Computed values

compound  symmetry  case  method  remark  result
2D heterostructure SnS2/HfS2  -  -  r²SCAN+rVV10 with HSE06 band edges  -  CBO (SnS2 − HfS2) -0.054 eV
LaIn2  P6/mmm, hexagonal  -  r²SCAN  -  dip position in the reflection spectrum 400 nm; minimum reflectance of the dip 46 %
Hf2Pt2GaSb  I-42d, tetragonal  -  r²SCAN  -  elastic tensor component C11 224 GPa; elastic tensor component C12 120 GPa; elastic tensor component C13 118 GPa; elastic tensor component C33 222 GPa; elastic tensor component C44 79.8 GPa; elastic tensor component C66 79.6 GPa
TiMoNi  Fmmm, orthorhombic  -  GGA-PBEsol  -  lowest zone-center optical phonon frequency (negative if imaginary) 118.5 1/cm; λ_e-ph 0.557; electron mean free path λ (300 K) 2.445 nm
ScTaCoRu  F-43m, cubic  -  r²SCAN + spin-orbit coupling  -  Sc orbital moment for magnetization along the a axis -0.010 Bohr magnetons; Ta orbital moment for magnetization along the a axis 0.013 Bohr magnetons; Co orbital moment for magnetization along the a axis 0.061 Bohr magnetons; Ru orbital moment for magnetization along the a axis 0.005 Bohr magnetons
X1-holmium monosilicate  -  -  r²SCAN  without LO-TO splitting  highest-frequency Γ mode without LO–TO splitting 1049 1/cm
BaAl2As2  P2_1/c, monoclinic  -  r²SCAN+rVV10  -  electric field gradient V_zz at Ba -3.55 ×10²¹ V/m²; asymmetry parameter of the electric field gradient at Ba 0.32; magnitude of e²qQ/h at the Ba site 20.3 MHz; highest nuclear quadrupole resonance frequency of barium 10.3 MHz
ScTaCo2Sb2  Pmn2_1, orthorhombic  -  r²SCAN + spin-orbit coupling  The undoped crystal's own electrons and holes change the coefficient by 10 μV/K or more up to 10¹⁹ per cm³ at 900 K, and the second set's often at heavier doping and lower temperature too. Those values hang on the gap, and on giving electrons and holes the same relaxation time. HSE06 gives these bands a gap of 1.21 eV  intrinsic conductivity per unit relaxation time (σ/τ) at T = 600 K 0.00094 ×10¹⁸ per Ω m s; intrinsic conductivity per unit relaxation time (σ/τ) at T = 900 K 0.037 ×10¹⁸ per Ω m s
FeNbF6  P-1, triclinic  -  r²SCAN+U and HSE06  -  centre of the most intense infrared absorption band 534 1/cm; IR intensity of the most intense mode 814 km/mol; sum of IR intensities 2946 km/mol; highest polar longitudinal optical phonon frequency 670 1/cm
6H-SiC(0001)/Yb3Ge5 interface  -  -  r²SCAN with HSE06 band edges  this method failed its lab check  n-type Schottky barrier height 1.02 eV; p-type Schottky barrier height 1.89 eV
BAs  -  Si migration by the vacancy mechanism, zinc-blende, on B's site, paired with a vacancy of B, charge -2  RPA+ on r²SCAN's orbitals  r2SCAN's own value at that k-point differs by 0.41 eV from that with the cell's usual sampling, so the defect's levels disperse or its state differs; this method missed its lab check  migration energy E_m for 3D transport 3.65 eV
In(001)/single-layer WSi2N4  -  -  r²SCAN+rVV10  -  unrelaxed work of separation W_sep 0.293 J m⁻²; out-of-plane spacing between the 2D layer and the electrode 3.56 angstrom; contact work function 4.05 eV; vacuum level change (sheet-covered minus bare surface) -0.308 eV
kawazulite (Bi2Te2Se)  -  native selenium interstitial, growth conditions giving the lowest defect formation energy  r²SCAN+rVV10 with HSE06 band edges  further charges may be stable  defect formation energy of the +2 charge state for E_F at the valence band edge 1.26 eV; defect formation energy of the +1 charge state for E_F at the valence band edge 1.48 eV; defect formation energy of the 0 charge state for E_F at the valence band edge 1.63 eV
europium disilicate  P2_1/c, monoclinic  -  r²SCAN  -  ΔH_f -3.15 eV per atom
Ni3TeO6  R3  -  r²SCAN+U and HSE06  -  largest squared electromechanical coupling factor for thickness-shear vibration 1.2 %; highest e_31,f under substrate clamping 0.29 C/m2; maximum energy harvesting figure of merit 1.1 GPa
Ta6O13(TeO3)2  P6_3/m, hexagonal  oxygen monovacancy, Wyckoff position 12i (0.06, 0.63, 0.56)  r²SCAN+rVV10 with HSE06 band edges  -  ZPL energy for hole capture by the 0 charge state 2.35 eV; Franck–Condon relaxation energy on hole trapping by the 0 charge state 0.76 eV; ⟨ħω⟩ (h⁺ capture, initial q = 0) 66 meV; classical hole capture barrier (q = 0) 0.84 eV; emission peak energy for radiative hole capture in charge state 0 1.59 eV; emission FWHM at 300 K for hole capture in charge state 0 0.57 eV